Computed values

Within HSE06+D3, triclinic C<sub>5</sub>H<sub>6</sub>N<sub>2</sub>O<sub>4</sub> (P-1, triclinic) is found to have a unit cell volume of 322.7 Å³, a number of atoms in the cell of 34 and a volume per atom of 9.490 Å³.
FeGe (Pm-3m) was studied in vdW-DF2, where its unit cell volume equals 26.44 Å³ and its number of atoms in the cell equals 2.
tetragonal BaO<sub>6</sub>SrZr<sub>2</sub> (P4/mmm, tetragonal) was studied in PBE, where its unit cell volume equals 147.6 Å³, its number of formula units Z equals 1 and its volume per atom equals 14.76 Å³.
tetragonal Co<sub>2</sub>HfMg (P4/mmm, tetragonal) was studied in r2SCAN, where its unit cell volume equals 60.24 Å³, its number of formula units Z equals 1 and its volume per atom equals 15.06 Å³.